Computed values

Calculations on Cr3Ge (No. 223) with r2SCAN (remark: without LO-TO splitting) yield a highest-frequency Γ mode without LO–TO splitting of 286 cm⁻¹.

Calculations on CaScCu2Ge2 (P-3m1) with PBEsol (remark: without LO-TO splitting) yield a highest-frequency Γ mode without LO–TO splitting of 251 cm⁻¹.

Calculations on ferroelectric LiTaO3 (R3c) with PET-OMat-S (machine-learned potential) (remark: without LO-TO splitting) yield a highest-frequency Γ mode without LO–TO splitting of 887 cm⁻¹.

With HSE06, we obtain for Mg3Se2S (No. 9) (remark: without LO-TO splitting) a highest-frequency Γ mode without LO–TO splitting of 330 cm⁻¹.

Calculations on RbHS (No. 87) with r2SCAN+D3(BJ) (remark: without LO-TO splitting) yield a highest-frequency Γ mode without LO–TO splitting of 2489 cm⁻¹.

With MACE-MPA-0 (machine-learned potential), we obtain for NiFeNbSi2 (No. 119) (remark: without LO-TO splitting) a highest-frequency Γ mode without LO–TO splitting of 506 cm⁻¹.

With PBEsol, we obtain for Sc4As3S (Cmmm) (remark: without LO-TO splitting) a highest-frequency Γ mode without LO–TO splitting of 286 cm⁻¹.

Calculations on CdAg2SiSSe3 (No. 8) with PET-OMat-S (machine-learned potential) (remark: without LO-TO splitting) yield a highest-frequency Γ mode without LO–TO splitting of 447 cm⁻¹.